First-principles data

Within DFT-r2SCAN, La3Rh7Cu2 [R-3m, no. 166] is found to have an avg. Bader charge (La) of 1.46 e, an avg. Bader charge (Rh) of -0.61 e and an avg. Bader charge (Cu) of -0.04 e. Within DFT-r2SCAN, Cu3Ge (copper germanide) [Pm-3m, no. 221] is found to have an avg. Bader charge (Cu) of 0.04 e and an avg. Bader charge (Ge) of -0.11 e. Ba2ZrSe4 [P21/m] was studied in r2SCAN+rVV10, where its avg. Bader charge (Ba) equals 1.48 e, its avg. Bader charge (Zr) equals 1.88 e and its avg. Bader charge (Se) equals -1.21 e. Within DFT-r2SCAN, Ba2Si2O5(OH)2·H2O [Fdd2, no. 43] is found to have an avg. Bader charge (Ba) of 1.66 e, an avg. Bader charge (H) of 0.64 e, an avg. Bader charge (Si) of 3.31 e and an avg. Bader charge (O) of -1.56 e. Within DFT-r2SCAN, CsAu(IO3)4 [C2] is found to have an avg. Bader charge (Cs) of 0.91 e, an avg. Bader charge (Au) of 1.27 e, an avg. Bader charge (I) of 2.67 e and an avg. Bader charge (O) of -1.07 e. BaSrYWO6 [P-1] was studied in r2SCAN+U, where its avg. Bader charge (Ba) equals 1.57 e, its avg. Bader charge (Sr) equals 1.63 e, its avg. Bader charge (Y) equals 2.20 e, its avg. Bader charge (W) equals 2.87 e and its avg. Bader charge (O) equals -1.38 e. ZrNi2B2 [I4/mmm, no. 139] was studied in DFT-r2SCAN, where its avg. Bader charge (Zr) equals 1.82 e, its avg. Bader charge (Ni) equals -0.21 e and its avg. Bader charge (B) equals -0.70 e. Within DFT-r2SCAN, Ni5ZnB2 [Immm, no. 71] is found to have an avg. Bader charge (Ni) of 0.02 e, an avg. Bader charge (Zn) of 0.30 e and an avg. Bader charge (B) of -0.19 e. Within r2SCAN+rVV10, Y4Sb3Se [Cmmm, no. 65] is found to have an avg. Bader charge (Y) of 1.74 e, an avg. Bader charge (Sb) of -1.80 e and an avg. Bader charge (Se) of -1.53 e. La5Ru2Au2 [Cmce, no. 64] was studied in DFT-r2SCAN, where its avg. Bader charge (La) equals 1.23 e, its avg. Bader charge (Ru) equals -1.62 e and its avg. Bader charge (Au) equals -1.44 e. Ba2Pt6BP [R-3m, no. 166] was studied in DFT-r2SCAN, where its avg. Bader charge (Ba) equals 1.33 e, its avg. Bader charge (Pt) equals -0.47 e, its avg. Bader charge (B) equals 0.14 e and its avg. Bader charge (P) equals -0.01 e. Within DFT-r2SCAN, Ca8In2SiN4 [Ibam] is found to have an avg. Bader charge (Ca) of 1.35 e, an avg. Bader charge (In) of -2.48 e, an avg. Bader charge (Si) of 3.09 e and an avg. Bader charge (N) of -2.23 e. La3Ni4 [Immm, no. 71] was studied in DFT-r2SCAN, where its avg. Bader charge (La) equals 1.22 e and its avg. Bader charge (Ni) equals -0.92 e. Li3Mg2WO6 [C2/m, no. 12] was studied in r2SCAN+U, where its avg. Bader charge (Li) equals 0.91 e, its avg. Bader charge (Mg) equals 1.75 e, its avg. Bader charge (W) equals 2.80 e and its avg. Bader charge (O) equals -1.50 e. Within DFT-r2SCAN, LaScGa2Al2 [P-3m1] is found to have an avg. Bader charge (La) of 1.24 e, an avg. Bader charge (Sc) of 1.37 e, an avg. Bader charge (Ga) of -1.85 e and an avg. Bader charge (Al) of 0.55 e. Within DFT-r2SCAN, MgAu2Sn [Pm, no. 6] is found to have an avg. Bader charge (Mg) of 1.61 e, an avg. Bader charge (Au) of -1.14 e and an avg. Bader charge (Sn) of 0.67 e. Sr2ScZn3Sn4 [P-4m2, no. 115] was studied in DFT-r2SCAN, where its avg. Bader charge (Sr) equals 1.40 e, its avg. Bader charge (Sc) equals 1.42 e, its avg. Bader charge (Zn) equals -0.18 e and its avg. Bader charge (Sn) equals -0.92 e. Tl3MnSn2Te6 [C2/m] was studied in r2SCAN+rVV10, where its avg. Bader charge (Tl) equals 0.41 e, its avg. Bader charge (Mn) equals 0.97 e, its avg. Bader charge (Sn) equals 0.78 e and its avg. Bader charge (Te) equals -0.63 e. Within DFT-r2SCAN, Y3Mg2Au3Zn [Amm2] is found to have an avg. Bader charge (Y) of 1.69 e, an avg. Bader charge (Mg) of 1.42 e, an avg. Bader charge (Au) of -2.54 e and an avg. Bader charge (Zn) of -0.28 e. KCuCrCl6 [C2, no. 5] was studied in r2SCAN+U+rVV10, where its avg. Bader charge (K) equals 0.88 e, its avg. Bader charge (Cu) equals 1.05 e, its avg. Bader charge (Cr) equals 1.67 e and its avg. Bader charge (Cl) equals -0.60 e. Within DFT-r2SCAN, AgZnPS4 [I-4, no. 82] is found to have an avg. Bader charge (Ag) of 0.47 e, an avg. Bader charge (Zn) of 0.98 e, an avg. Bader charge (P) of 1.53 e and an avg. Bader charge (S) of -0.74 e. Within r2SCAN+rVV10, SnReO4Cl [Pmn2_1, no. 31] is found to have an avg. Bader charge (Sn) of 1.52 e, an avg. Bader charge (Re) of 2.97 e, an avg. Bader charge (O) of -0.95 e and an avg. Bader charge (Cl) of -0.68 e. Within DFT-r2SCAN, HfZrCO [R3m, no. 160] is found to have an avg. Bader charge (Hf) of 1.99 e, an avg. Bader charge (Zr) of 1.82 e, an avg. Bader charge (C) of -2.28 e and an avg. Bader charge (O) of -1.53 e. BaCo2Al5 [Immm, no. 71] was studied in DFT-r2SCAN, where its avg. Bader charge (Ba) equals 1.15 e, its avg. Bader charge (Co) equals -3.64 e and its avg. Bader charge (Al) equals 1.23 e.